Simulation summary

strontium trisulfide (Aea2) was studied in HSE, where its calculated minimum direct band gap equals 2.199 eV and its mh* (harmonic average over directions) equals 0.754 m₀.
ZnLaLuSiO6 (R3) was studied in HSE, where its calculated minimum direct band gap equals 6.483 eV.